We ran RPBE on a TiNi6Pt4ZnAl8(120) slab (space group I-4) and found that its C adsorption energy (RPBE) is 2.39 eV.